Calculated properties

crystal	space group	theory	remark	result
ordered MgSe₀.₇₅S₀.₂₅	Pm3̄m	DFT-PBE	-	cell volume 160.8 Å³; number of atoms in the cell 8
YCoP	P6₃/mmc	DFT-r2SCAN	-	cell volume 101.2 Å³; number of formula units Z 2
AuGeN	C2/m	DFT-r2SCAN	-	cell volume (96 atoms) 1455 Å³
SrMnO₃	P6₃/mmc	DFT-r2SCAN	-	cell volume 122.4 Å³; number of atoms in the cell 10
Nb₂Hf₂GeSi	P4mm	r2SCAN+SOC	-	cell volume (6 atoms) 106.9 Å³
Nb2MoAs6	C222	PET-OMAD-S (machine-learned potential)	doubtful: it relaxed to a cell whose proportions differ from the given one's by over 8%	cell volume (Z = 2) 292.5 Å³; volume per atom 16.25 Å³
NbRhCo₄	F4̄3m	TM	-	cell volume 291.4 Å³; number of atoms in the cell 24
CdZnAlGa₃O₈	R3m	DFT (LDA)	-	cell volume (hexagonal axes) 439.9 Å³; number of formula units Z 3
Sc₂NiP	Amm2	DFT-r2SCAN	-	cell volume (8 atoms) 133.6 Å³; volume per atom 16.70 Å³
Cu7Ag2	P-31m	DFT-PBEsol	-	cell volume 113.7 Å³; number of atoms in the cell 9
rocksalt CaS	-	DFT-PBEsol	-	cell volume 178.6 Å³; number of atoms in the cell 8
LiNbTeO₆	R3	DFT-PBE	-	cell volume (hexagonal axes, 27 atoms) 317.2 Å³
B₈N₇Sb	Fmm2	rev-vdW-DF2	-	cell volume (Z = 4) 669.5 Å³; volume per atom 10.46 Å³
SrSbBiO6	P312	DFT-PBEsol	-	cell volume (9 atoms) 137.1 Å³
TiFeO₃	Amm2	mBEEF	-	cell volume (Z = 2) 117.6 Å³
KAg₂PS₄	I4̄2m	DFT-r2SCAN	-	cell volume 362.6 Å³; number of atoms in the cell 16
AgAl	R3̄m	PET-OMat-S (machine-learned potential)	-	cell volume (hexagonal axes) 101.3 Å³; number of formula units Z 3
Be6Hg2MgZn3Te12	Cm	DFT-PBEsol	-	cell volume (Z = 2) 1262 Å³
TiSi15S32	I-4	B3LYP	-	cell volume (96 atoms) 2330 Å³; volume per atom 24.27 Å³
SnHgSeTe	Pm	DFT-r2SCAN	-	cell volume 113.7 Å³; number of formula units Z 1; volume per atom 28.43 Å³
AlMo₅W₃	Imm2	DFT-PBEsol	-	cell volume (Z = 2) 275.6 Å³; volume per atom 15.31 Å³
Sn₃GeO₈	P2/m	PBE+D3	-	cell volume 160.8 Å³; number of formula units Z 1
V₁₁Pt	Immm	DFT-r2SCAN	-	cell volume 319.2 Å³; number of atoms in the cell 24
cubic antiperovskite Ba₃SnO	-	r2SCAN+rVV10	-	cell volume 160.7 Å³; number of atoms in the cell 5